Computed values

Within MACE-MPA-0+D3(BJ) (machine-learned potential), ordered Ga0.5Al1.5O3 in R3 is found to have a unit cell volume (hexagonal axes) of 266.1 Å³ and a number of atoms in the cell of 30.
ordered Ba0.5Ca2.5SiO in Imm2 was studied in PET-OMAD-S (machine-learned potential), where its unit cell volume equals 439.2 Å³ and its number of atoms in the cell equals 20.